Simulation summary

| crystal | space group | case | functional | remark | result |
|---|---|---|---|---|---|
| TaCoRh | C2/m, no. 12 | - | SevenNet-0 (machine-learned potential) | - | highest zone-centre vibration of the computed cell 198.4 cm⁻¹; energy of mixing from TaRh2 and TaCo2 in the C2/m structure 28.61 meV/atom |
| Pb6SeSTe4 | C2/m, no. 12 | - | hybrid DFT (HSE06) | - | volume 32.2 Å³ per atom |
| (11-22) Al3SiS6 surface | P-6, no. 174 | - | DFT (r2SCAN) | perhaps lowered by a distortion | surface energy 0.35 J/m² |
| SrLa2Se4 | Cmcm, no. 63 | - | r2SCAN+rVV10 shifted to the HSE06 gap | - | calculated onset above band gap 0.57 eV; onset of direct absorption at 10 per μm 3.08 eV; direct absorption at 589 nm 0.00 per μm; efficiency of an ideal solar cell 0.5 μm thick by direct absorption 9.6 % |
| Ga2AlPAs2 | I-4m2 | - | DFT (r2SCAN) | - | lowest optical phonon at the zone centre (negative if imaginary) 87.24 cm⁻¹; mean lattice thermal conductivity at 300 K 45.30 W/(m K); lattice thermal conductivity across the c axis at 300 K 50.45 W/(m K); mean lattice thermal conductivity at 300 K with a single isotope of each element 46.55 W/(m K) |
| LaIrAs | I4_1md, no. 109 | - | DFT (r2SCAN) | - | superconducting gap 0.61 meV; gap spread 36 %; London penetration depth 86 nm; coherence length 77 nm; Sommerfeld coefficient with phonon enhancement 6.2 mJ/(K² mol of formula units); states of both spins at Fermi level 0.49 per eV per atom |
| BaGa2(P2O7)2 | P-1, no. 2 | holes | r2SCAN + spin-orbit coupling | The holes are so heavy that they may hop rather than move in bands, which the calculation assumes | highest power factor over relaxation time (300 K) 8.4 ×10¹⁰ W/(m K² s); highest power factor over relaxation time (600 K) 9.6 ×10¹⁰ W/(m K² s); highest power factor over relaxation time (900 K) 10 ×10¹⁰ W/(m K² s) |
| (11-20) hexagonal lanthanum(III) bromide surface | P6_3/m, no. 176 | Br-terminated, with Br beneath, from the bulk band edges | hybrid DFT (HSE06) | - | surface electron affinity 3.25 eV |
| TaNbC2 | R3m | - | DFT (r2SCAN) | - | interband ε2 (0.5 eV) 7.1; interband ε2 (0.75 eV) 8.7; interband ε2 (1 eV) 15; interband ε2 (1.25 eV) 24; interband ε2 (1.5 eV) 40; interband ε2 (2 eV) 32 |
| NaAgCu2Se2 | P-3m1 | - | DFT (r2SCAN) | - | absorption of a small sphere in water (400 to 700 nm) 5.3 μm²/μm³; absorption of a small sphere in water (700 to 1350 nm) 2.1 μm²/μm³ |
| digallium pentatelluride | C2/m, no. 12 | T/K = 600 | r2SCAN+rVV10 | - | lattice thermal conductivity 1.3 W/(m K); isotopically pure lattice thermal conductivity 1.3 W/(m K); lattice thermal conductivity in 100 nm grains 1.1 W/(m K); lattice thermal diffusivity 1.0 mm²/s; isochoric heat capacity 1.28 MJ/(m³ K); heat capacity weighted anharmonic linewidth percent of frequency 4.7 |
| Zr6RuZn | I4/mmm, no. 139 | - | DFT (r2SCAN) | - | permittivity at 633 nm (ε1) -5.1; permittivity at 633 nm (ε2) 27 |
| Ba7Nb(BO3)6 | R-3, no. 148 | - | DFT (r2SCAN) | - | site moments (Nb) 0.51 μB |
| CaRh6Si3As | P-6m2, no. 187 | - | DFT (r2SCAN) | - | interband ε2 (3 eV) 14; interband ε2 (5 eV) 7.9 |
| Tl2MnScO6 | P1, no. 1 | - | DFT (r2SCAN) | - | mean Bader charge (Tl) 1.57 e; mean Bader charge (Mn) 1.84 e; mean Bader charge (Sc) 2.11 e; mean Bader charge (O) -1.18 e |
| (010) Ag2HgGeSe2S2 surface | Fmm2, no. 42 | terminated by a half layer of Ag, with Se beneath, from the bulk band edges | r2SCAN+rVV10 | - | surface ionization energy 6.05 eV |
| C12H12NaO12Tb | C222_1, no. 20 | - | hybrid DFT (HSE06) | 4f levels left out | calculated band gap 3.77 eV |
| AsTeSe2 | P1, no. 1 | - | hybrid DFT (HSE06) | - | calculated band gap 1.02 eV |
| Pb3OSeS | P2_1/m, no. 11 | - | r2SCAN+rVV10 | - | formation energy -0.85 eV per atom |
| MgCd3O4 | P-43m | - | DFT (r2SCAN) | - | highest phonon frequency 559 cm-1; highest longitudinal phonon frequency at gamma 554 cm-1; mean phonon frequency 292 cm-1; Debye temperature of the mean phonon frequency 560 K; widest phonon gap 83 cm-1; zero point energy 54.3 meV/atom |
| MgCd2ZnSe4 | I-4, no. 82 | - | r2SCAN + spin-orbit coupling | - | undoped carriers of each sign (900 K) 9.5e+14 per cm³ |
| filled skutterudite PrRu4P12 | - | - | DFT (PBE) | - | formation energy -0.68 eV per atom |
| La2Ni2O7 | Fd-3m, no. 227 | - | r2SCAN+rVV10 | - | calculated band gap 0.47 eV |
| (110) filled skutterudite UFe4P12 surface | - | P-terminated, with 2 P beneath, from the bulk band edges | DFT (r2SCAN) | - | surface electron affinity 4.51 eV |